{"formula": "silicon(IV) oxide", "sg": "#20", "case": "Al_Si defect", "xc": "r2SCAN with HSE06 band edges", "remark": "further charges may be stable", "unpaired-spin count for q = 0": 1, "unpaired-spin count for q = -1": 0.00}
{"formula": "VLi₂Br₄", "sg": "#65", "xc": "hybrid DFT (HSE06)", "calculated direct band gap [eV]": 4.23}
{"formula": "V₃Ca₂O₈", "sg": "#12", "xc": "Meep, on r2SCAN+U with the gap of HSE06", "extinction ratio of the wire grid at 365 nm [dB]": 3.6, "wire-grid transmission for the passed polarisation at 365 nm [%]": 85}
{"formula": "amorphous HfO₂/crystalline Ta₃Ir interface, interfacial oxygen 4.5 nm⁻²", "xc": "DFT (r2SCAN)", "remark": "a learned potential made the glass; this method failed its lab check", "effective work function of the metal on the dielectric [eV]": 3.980}
{"formula": "RbDyS₂(101̄4) [R3̄m] with a HfRu(111) [Pm3̄m] overlayer", "xc": "r2SCAN+rVV10 with HSE06 band edges", "remark": "this method failed a lab check: a barrier's change between two metals on one substrate; 4f levels left out", "n-type Schottky barrier height [eV]": 0.38, "p-type Schottky barrier height [eV]": 2.76}
{"formula": "Al₄Cu₃Ru", "sg": "#123", "xc": "DFT (r2SCAN)", "modulus of elasticity in shear [GPa]": 63.3, "Young's modulus (Y) [GPa]": 167, "Poisson's ratio ν": 0.32, "calculated density [g/cm³]": 6.40, "bulk modulus B [GPa]": 156, "universal elastic anisotropy index": 3.2}
{"formula": "CmSi₃N₅", "sg": "#19", "xc": "DFT (r2SCAN)", "CBM effective mass [m_e]": 45.00}
{"formula": "BiCe₂Tl₃S₆", "sg": "#12", "xc": "r2SCAN+rVV10 shifted to the HSE06 gap", "calculated absorption onset energy minus bandgap [eV]": 1.21, "photon energy at which the direct absorption coefficient reaches 10 μm⁻¹ [eV]": 4.34, "direct optical absorption coefficient α at λ = 589 nm [per μm]": 0.00, "ideal solar cell efficiency for a 0.5 μm thick absorber with direct absorption only [%]": 3.8}
{"formula": "GaPSe₂S₂", "sg": "#1", "xc": "r2SCAN and r2SCAN+rVV10", "remark": "signs depend on the cell's orientation", "electro-optic coefficient r23 [pm/V]": -1.80, "electro-optic coefficient r42 [pm/V]": -1.62, "electro-optic coefficient r53 [pm/V]": -1.49, "electro-optic coefficient r31 [pm/V]": -1.25, "electro-optic coefficient r12 [pm/V]": 0.93, "electro-optic coefficient r61 [pm/V]": 0.77}
{"formula": "MgGe₂Se₃", "sg": "#71", "xc": "HSE06 with spin–orbit coupling", "intrinsic σ/τ along the a axis at 600 K [×10¹⁸ per Ω m s]": 0.00065, "intrinsic σ/τ along the a axis at 900 K [×10¹⁸ per Ω m s]": 0.028, "undoped electrical conductivity over relaxation time along the b axis at 600 K [×10¹⁸ per Ω m s]": 0.0042, "undoped electrical conductivity over relaxation time along the b axis at 900 K [×10¹⁸ per Ω m s]": 0.14, "σcc/τ at zero doping and T = 600 K [×10¹⁸ per Ω m s]": 0.00059, "σcc/τ at zero doping and T = 900 K [×10¹⁸ per Ω m s]": 0.023}
{"formula": "AgCu₈", "sg": "#71", "xc": "DFT (r2SCAN)", "average net Bader charge per Cu atom [e]": 0.01, "average net Bader charge per Ag atom [e]": -0.12}
{"formula": "GaRuCoGe", "sg": "#216", "xc": "DFT (r2SCAN)", "absorptive part of the interband relative permittivity at 0.5 eV": 26, "absorptive part of the interband relative permittivity at 0.75 eV": 23, "absorptive part of the interband relative permittivity at 1 eV": 26, "absorptive part of the interband relative permittivity at 1.25 eV": 32, "absorptive part of the interband relative permittivity at 1.5 eV": 26, "absorptive part of the interband relative permittivity at 2 eV": 18}
{"formula": "HfNiGa4", "sg": "Cmcm", "xc": "DFT (r2SCAN)", "mean Hf Bader volume [Å3]": 15.4, "mean Ni Bader volume [Å3]": 13.8, "mean Ga Bader volume [Å3]": 16.0}
{"formula": "palmierite-type tribasic barium phosphate", "case": "at 300 kelvin", "xc": "DFT (r2SCAN)", "lattice thermal conductivity along the a axis [W m-1 K-1]": 1.8, "lattice thermal conductivity along [010] [W m-1 K-1]": 1.8, "c-axis lattice thermal conductivity [W m-1 K-1]": 2.2}
{"formula": "W₂BaTeO₉", "sg": "#4", "case": "K_Ba defect", "xc": "r2SCAN with HSE06 band edges", "unpaired-spin count for q = +1": 0.00, "unpaired-spin count for q = 0": 1, "unpaired-spin count for q = -1": 0.00}
{"formula": "C₅H₁₂GaN", "sg": "#14", "xc": "r2SCAN+rVV10", "abs(CQ) for Ga [MHz]": 58.4, "highest NQR transition frequency for Ga [MHz]": 31.4}